DFT results

According to r2SCAN meta-GGA, ZnGa₄Al [C2/c] has a density of electronic states at εF of 0.36 per eV per atom. According to r2SCAN meta-GGA, LaScAg [P4/nmm] has a R at λ = 450 nm of 48 %, a R at λ = 550 nm of 61 %, a R at λ = 633 nm of 61 % and a R at λ = 650 nm of 61 %. At the PBEsol+DMFT at 600 K with a fixed double counting level, Tc₃Mn₄Os [Pm] (double counting: fixed, kelvin: 600) shows a relative DMFT spectral weight of the magnetic ions at the poorer gap edge (taken as 0 for no gap or a gap set by a wide band) of 0.00 %. According to r2SCAN meta-GGA, the random-alloy phase of Cu₂ZnGe₀.₁₂₅Sn₀.₈₇₅S₄ [I-42m] has a cell volume per atom of 19.6 Å3/atom.